Q: What does r2SCAN+rVV10 give for amorphous Hf55Si36Ta9 oxide (remark: a learned potential made the glass)?
A: The vibrational entropy at 300 K is 2.21 k_B per atom and the zero-point energy is 80.9 meV/atom.

Q: What does r2SCAN+rVV10 give for amorphous Ge24Sb8S50Te18 (remark: a learned potential made the glass)?
A: The vibrational entropy at 300 K is 4.31 k_B per atom and the zero-point energy is 35.4 meV/atom.

Q: What does r2SCAN+rVV10 give for a-As19Se81 (at.%) (remark: a learned potential made the glass)?
A: The vibrational entropy at 300 K is 5.27 k_B per atom and the zero-point energy is 24.9 meV/atom.

Task: estimate the r²SCAN result for W68Ta21Si11 amorphous alloy (at.%) (remark: a learned potential made the glass).
Answer: vibrational entropy at 300 K 4.35 k_B per atom and zero-point energy 29.2 meV/atom

Task: estimate the r2SCAN+rVV10 result for amorphous Si58Zn27La15 oxide (remark: a learned potential made the glass).
Answer: vibrational entropy at 300 K 2.14 k_B per atom and zero-point energy 87.2 meV/atom

Q: What does r2SCAN+rVV10 give for a-Ga20Ge16Se14S50 (at.%) (remark: a learned potential made the glass)?
A: The vibrational entropy at 300 K is 3.86 k_B per atom and the zero-point energy is 38.9 meV/atom.

Task: estimate the r²SCAN result for Co77Ta15Cr8 amorphous alloy (at.%) (remark: a learned potential made the glass; some cells are partly ordered).
Answer: vibrational entropy at 300 K 3.74 k_B per atom and zero-point energy 34.7 meV/atom

Task: estimate the r2SCAN+rVV10 result for a-As31Te50Se19 (at.%) (remark: a learned potential made the glass).
Answer: vibrational entropy at 300 K 5.62 k_B per atom and zero-point energy 21.1 meV/atom

Q: What does r2SCAN+rVV10 give for amorphous Si86N14 at 2.564 g/cm³ (remark: a learned potential made the glass)?
A: The vibrational entropy at 300 K is 2.19 k_B per atom and the zero-point energy is 70.1 meV/atom.

Task: estimate the r²SCAN result for a-W33Ni25B17P25 (at.%) (remark: a learned potential made the glass).
Answer: vibrational entropy at 300 K 3.20 k_B per atom and zero-point energy 49.5 meV/atom

Task: estimate the r2SCAN+rVV10 result for a-(SnO2)0.77(ZnO)0.13(WO3)0.1 (remark: a learned potential made the glass).
Answer: vibrational entropy at 300 K 2.43 k_B per atom and zero-point energy 68.9 meV/atom

Task: estimate the r2SCAN+rVV10 result for a-Ge26Te36Se38 (at.%) (remark: a learned potential made the glass).
Answer: vibrational entropy at 300 K 5.26 k_B per atom and zero-point energy 24.3 meV/atom

Q: What does r2SCAN+rVV10 give for a-(Ga2O3)0.636(In2O3)0.234(ZnO)0.131 (remark: a learned potential made the glass)?
A: The vibrational entropy at 300 K is 2.45 k_B per atom and the zero-point energy is 67.8 meV/atom.

Task: estimate the r2SCAN+rVV10 result for amorphous Mg35Si30B27Al8 oxide (remark: a learned potential made the glass).
Answer: vibrational entropy at 300 K 1.73 k_B per atom and zero-point energy 101 meV/atom

Q: What does r2SCAN+rVV10 give for a-(Ta2O5)0.316(HfO2)0.526(SiO2)0.158 (remark: a learned potential made the glass)?
A: The vibrational entropy at 300 K is 2.37 k_B per atom and the zero-point energy is 74.2 meV/atom.

Task: estimate the r2SCAN+rVV10 result for amorphous Ta75La25 oxide (remark: a learned potential made the glass).
Answer: vibrational entropy at 300 K 2.56 k_B per atom and zero-point energy 68.1 meV/atom